Calculated properties

Calculations on O vacancy in Ba2Ti4O9F2 [C2/m] (site 2a at 0 0 0, in the growth that favours it most) with r2SCAN with HSE06 band edges (remark: further charges may be stable) yield a formation energy in the +2 charge state with the Fermi level at the valence band maximum of -5.47 eV.
With r2SCAN with HSE06 band edges, we obtain for the point defect F_{Se} in monoclinic CdAg₂SiSe₂S₂ [#5] (in the growth that favours it most) a formation energy in the +1 charge state with the Fermi level at the valence band maximum of 0.17 eV, a formation energy in the 0 charge state with the Fermi level at the valence band maximum of 1.61 eV and a formation energy in the -1 charge state with the Fermi level at the valence band maximum of 2.64 eV.
With r2SCAN+rVV10 with HSE06 band edges, we obtain for the point defect Al_{As} in α-As₂Se₃ (site 4e at 0.37 0.2 0.76, in the growth that favours it most) (remark: further charges may be stable) a formation energy in the 0 charge state with the Fermi level at the valence band maximum of 0.79 eV and a formation energy in the -1 charge state with the Fermi level at the valence band maximum of 2.92 eV.
Calculations on Ge on Si's site in NaSi [C2/c] (site 8f at 0.06 0.2 0.69, in the growth that favours it most) with r2SCAN with HSE06 band edges yield a formation energy in the +2 charge state with the Fermi level at the valence band maximum of 0.65 eV, a formation energy in the +1 charge state with the Fermi level at the valence band maximum of 0.32 eV, a formation energy in the 0 charge state with the Fermi level at the valence band maximum of 0.03 eV and a formation energy in the -2 charge state with the Fermi level at the valence band maximum of 3.95 eV.